Calculated properties

crystal; functional; calculated first layer's gap [eV]; calculated second layer's gap [eV]
In₀.₃₁₂₅Al₀.₄₃₇₅Ga₀.₂₅N/GaN heterostructure grown on GaN(101̄0); HSE06 with spin–orbit coupling; 2.871; 3.222